Q: What does r2SCAN give for Ga6Cr4Se15 [Cm]?
A: The me* is 7.30 mₑ.

Task: estimate the PBEsol result for BaInSnH [P3m1].
Answer: me* 0.04 mₑ

Task: estimate the HSE06+D3(BJ) result for C16H16N2Se4 [P-1] (remark: doubtful).
Answer: me* 2.21 mₑ

Q: What does HLE17 give for Sr2Sc2Si2PN5 [P1]?
A: The me* is 2.99 mₑ.